We ran DFT-HSE06 on PbIr2S4 (Fd-3m) and found that its calculated band-gap energy is 0.76 eV. Experiment gives BaMoO4 (scheelite, I41/a) at ambient pressure an optical gap of 4.47 eV (powder, ball-milled 30 min at 850 rpm, crystallite size 27 nm, UV-Vis absorption). When tetragonal BaMoO$_4$ (at 6 GPa) is calculated with DFT (LDA), the calculated band-gap energy is 4.12 eV. When trigonal CaGe$_2$ (P$\bar{3}$m1, no. 164) is calculated with PBE0, the calculated band-gap energy is 0.00 eV. When hexagonal N$_3$Ta$_2$W (P$\bar{6}$2m, no. 189) is calculated with DFT-PBE, the calculated band-gap energy is 0.00 eV. When orthorhombic Co$_3$Mn (Pmmn, no. 59) is calculated with DFT-r2SCAN, the calculated band-gap energy is 0.00 eV. In experiments on NY (Fm-3m), the band gap is 1.5 eV. We ran WC+SOC on rock-salt NY (Fm$\bar{3}$m, no. 225) (remark: doubtful: the gap is so narrow that the bands may be crossed or inverted) and found that its calculated band-gap energy is 0.07 eV. As measured, AsB (F-43m) has a band gap of 1.82 eV (zincblende). We ran DFT-HSE06 on cubic AsB (F$\bar{4}$3m, no. 216) and found that its calculated band-gap energy is 1.83 eV. We ran DFT-r2SCAN on AlTaO4 (P-421m) (on the lattice of AlVO4) and found that its calculated band-gap energy is 4.16 eV. As measured, ClLi (Fm-3m) at ambient pressure has a band gap of 9.33 eV. When rock-salt ClLi (at 7.5 GPa) is calculated with DFT-HSE06, the calculated band-gap energy is 8.29 eV. We ran DFT-HSE06 on orthorhombic ClLuTe (Pmmn, no. 59) and found that its calculated band-gap energy is 1.84 eV. When rhombohedral CGe (R$\bar{3}$m, no. 166) (+2.4% uniaxial strain along [0001], other dimensions held) is calculated with GFN1-xTB (tight binding), the calculated band-gap energy is 0.89 eV. We ran r2SCAN+rVV10 on BiMgO(BO3) (Pnma) and found that its calculated band-gap energy is 3.98 eV.